First-principles data

With r2SCAN, we obtain for PbBaTe2 (R-3m) a volume of 39 Å³/atom. Calculations on BiPbCsBr6 (P312) with LDA (remark: doubtful: it relaxed to a cell whose proportions differ from the given one's by over 8%) yield an energy of formation of -1.3 eV/atom. Calculations on holes in Sr2Sn(Se4)(OH)6·6H2O (P-1) with r2SCAN+SOC (remark: The undoped crystal's own electrons and holes change the coefficient by 10 μV/K or more up to 10¹⁸ per cm³ at 600 K and up to 10¹⁹ at 900 K, and the second set's often at heavier doping and lower temperature too. Those values, of which some even have their sign reversed, hang on the gap, and on giving electrons and holes the same relaxation time. r2SCAN usually makes a gap too narrow. HSE06 gives these bands a gap of 1.45 eV) yield a Seebeck coefficient at 300 K (doping 1e+18 per cm³) of 640 μV/K, a Seebeck coefficient at 300 K (doping 1e+19 per cm³) of 442 μV/K, a Seebeck coefficient at 300 K (doping 1e+20 per cm³) of 247 μV/K and a Seebeck coefficient at 300 K (doping 1e+21 per cm³) of 80 μV/K. With r2SCAN, we obtain for Sc4GeCAs (I4mm) a colour CIELAB (L*) of 72, a colour CIELAB (a*) of -1, a colour CIELAB (b*) of 5 and a colour CIELAB (C*) of 5. Calculations on Cs3KCo2Cl8 (P-3m1) with r2SCAN+U+rVV10 yield an energy of formation of -1.8 eV/atom. Calculations on CuCoY2C (P4/mmm) with r2SCAN yield a shear modulus of 58.7 GPa, a Young's modulus of 149 GPa, a Poisson ratio of 0.27, a density of 5.91 g/cm³, a hydrostatic bulk modulus of 105 GPa and a universal anisotropy index of 1.5. With PBEsol, we obtain for Mg5SSe4 (I4/mmm) a lowest optical phonon at the zone centre (negative if imaginary) of 63.95 cm⁻¹. Calculations on Sc3YLa4Se8 (R-3m) with r2SCAN yield a reflectance (450 nm) of 11 %, a reflectance (550 nm) of 27 %, a reflectance (633 nm) of 48 % and a reflectance (650 nm) of 53 %. With r2SCAN+rVV10, we obtain for SnCaF6 (R-3) a shear modulus of 16 GPa and a Young's modulus of 37 GPa. Calculations on Pd2YAs2 (P4/nmm) with r2SCAN yield an energy of formation of -0.8 eV/atom. Calculations on holes in BiSrS2F (P4/nmm) with HSE06+SOC yield a Seebeck coefficient at 600 K (doping 1e+18 per cm³) of 546 μV/K, a Seebeck coefficient at 600 K (doping 1e+19 per cm³) of 378 μV/K, a Seebeck coefficient at 600 K (doping 1e+20 per cm³) of 178 μV/K and a Seebeck coefficient at 600 K (doping 1e+21 per cm³) of 45 μV/K. Calculations on Ba2Zn4GaAl3 (P-4m2) with r2SCAN yield a resistivity times mean free path along worst axis of 19.7 ×10⁻¹⁶ Ω m². Calculations on Sn3La5C (P63/mcm) with r2SCAN yield a mean Bader charge (La) of 1.41 e, a mean Bader charge (Sn) of -1.70 e and a mean Bader charge (C) of -1.96 e. Calculations on Fe2BiSi2O9 (P1) with r2SCAN+U+rVV10 yield an energy above hull of 82 meV/atom, a density of 4.97 g/cm³ and a formation energy with spin-orbit coupling of -2.097 eV/atom. Calculations on CuZrHfMg (P4mm) with r2SCAN yield a colour CIELAB (L*) of 81, a colour CIELAB (a*) of 3, a colour CIELAB (b*) of -1 and a colour CIELAB (C*) of 3. With RPA@PBEsol, we obtain for GaTi3C (Pm-3m) (remark: doubtful: it includes the strain energy of another functional's geometry) an energy of formation of -0.7 eV/atom. Calculations on GaBiSr2S5 (Cmc21) with r2SCAN+rVV10 yield an elastic constant (C11) of 109 GPa, an elastic constant (C12) of 32.4 GPa, an elastic constant (C13) of 35.2 GPa, an elastic constant (C22) of 71.5 GPa, an elastic constant (C23) of 41.2 GPa and an elastic constant (C33) of 69.4 GPa. Calculations on Ru3MnV2 (P4/mmm) with PBEsol (remark: not the ground state) yield a volume of 13 Å³/atom. With PBEsol, we obtain for Al5In2P3As4 (R3m) a hole mass (harmonic mean over directions) of 0.239 m_e, a shear modulus (Hill average) of 37.33 GPa, a Young's modulus (Hill average) of 95.54 GPa, an elastic constant C11 of 129.2 GPa and an elastic constant C12 of 47.17 GPa. With r2SCAN, we obtain for amorphous SiO2/largely crystalline HfO2 with an oxide layer of 75% Th and 25% Ge (remark: a learned potential made the glass) a threshold shift of -0.305 V, an added thickness of 3.095 Å and an energy per cation from its crystalline oxide of 0.532 eV. With r2SCAN+rVV10, we obtain for C16H11NO2 (P-1) an electrons per atom (filled shells, C 2p) of 2.7, a band centre from the valence band top (filled shells, C 2p) of -4.92 eV, an electrons per atom (filled shells, H 1s) of 0.7, a band centre from the valence band top (filled shells, H 1s) of -6.03 eV, an electrons per atom (filled shells, O 2p) of 4.6 and a band centre from the valence band top (filled shells, O 2p) of -3.83 eV. Calculations on ScTi2Pt9 (P4/mmm) with r2SCAN yield a volume of 15 Å³/atom. With HSE06+SOC, we obtain for Ag2TeSe2S (Cc) a undoped Seebeck coefficient (900 K) of 12 μV/K. Calculations on Pd3Zr7 (P63mc) with r2SCAN yield an interband ε2 (0.5 eV) of 100, an interband ε2 (0.75 eV) of 73, an interband ε2 (1 eV) of 46, an interband ε2 (1.25 eV) of 40, an interband ε2 (1.5 eV) of 31 and an interband ε2 (2 eV) of 21. Calculations on WAlLaO6 (P312) with r2SCAN yield an energy of formation of -3.1 eV/atom. Calculations on ZnCu2I4 (P-42m) with PET-OMat-S (machine-learned potential) yield an energy of formation of -0.5 eV/atom. With r2SCAN+SOC, we obtain for ZrSiSe (P4/nmm) (remark: The undoped crystal's own electrons and holes change the coefficient by 10 μV/K or more up to 10²⁰ per cm³ at 300 K, up to 10²⁰ at 600 K and up to 10²¹ at 900 K, and the second set's often at heavier doping and lower temperature too. Those values hang on the overlap, and on giving electrons and holes the same relaxation time. r2SCAN can close a real gap. HSE06 gives these bands no gap) a undoped Seebeck coefficient with scattering by density of states (900 K) of 23 μV/K. Calculations on Y2SrTe4 (P2/m) with WC yield a mean electron mass of 0.32 m_e. Calculations on BaTiS4 (C2/c) with r2SCAN and r2SCAN+rVV10 yield an electronic permittivity of 5.48, an ionic permittivity of 5.41, a refractive index of 2.34, a birefringence of 0.268, a reflectance below the gap of 0.161 and an electronic polarisability of 23.5 Å³ per formula unit. With r2SCAN, we obtain for GaNiCe (Pnma) an electrons per atom (filled shells, Ce 5d) of 2.5, a band centre from the Fermi level (filled shells, Ce 5d) of -2.34 eV, an electrons per atom (filled shells, Ce 4f) of 1.1, a band centre from the Fermi level (filled shells, Ce 4f) of -0.44 eV, an electrons per atom (filled shells, Ni 3d) of 8.8 and a band centre from the Fermi level (filled shells, Ni 3d) of -1.95 eV. Calculations on Ba2MnCrO6 (C2/m) with r2SCAN+U yield a bulk modulus of 89 GPa. With HSE06+BSE, we obtain for SrO2 (Cmcm) (+2% biaxial strain in (001), no Poisson relaxation) a binding energy of the lowest direct exciton of 2.762 eV.